Li2GeS3 (Cmc21)
functional: r2SCAN+rVV10
magnetic moment: 0.00 μB/formula unit

Na2In3 (P4/m)
functional: r²SCAN
total spin moment per formula unit: 0.00 μB

BaMg2Ge2 (I4/mmm)
functional: r²SCAN
magnetic moment: 0.00 μB/formula unit

Hf3Ni7Si4 (C2/m)
functional: r²SCAN
net magnetic moment: 0.00 μB/formula unit

Cr4Se5Br2 (C2/m)
functional: r2SCAN+rVV10
total spin moment per formula unit: 0.00 μB

tetragonal BaO2 (I4/mmm)
functional: r2SCAN+rVV10
magnetic moment: 0.00 μB per formula unit

K6Zn4O6(O2) (P-1)
functional: r²SCAN
total spin moment: 0.00 μB/formula unit

TlYO2Br2 (Immm)
functional: r2SCAN+rVV10
total spin moment per formula unit: 0.00 μB

HfMnGa2 (Cmmm)
functional: GGA-PBEsol
remark: another spin order may be lower
magnetic moment: 2.42 μB per formula unit

Mg2(SO4)S (P2221)
functional: r2SCAN+rVV10
magnetic moment: 0.00 μB per formula unit

FeIr2Pt (I-4m2)
functional: HSE
total spin moment per formula unit: 3.98 μB

Sr4Au2BiSb (P4/mmm)
functional: r2SCAN+rVV10
magnetic moment per formula unit: 0.00 μB

RhGeO4 (Cmmm)
functional: r²SCAN
magnetic moment: 0.00 μB per formula unit

ThZr2Co9 (R-3m)
functional: r²SCAN
total spin moment: 10.31 μB/formula unit

ZnMn2O4 (I41/a)
functional: GGA-PBEsol
remark: not the ground state
net moment: 7.97 μB/formula unit

RuSb2O6 (P42/mnm)
functional: r²SCAN
remark: the magnetic order is undecided
magnetic moment: 0.20 μB/formula unit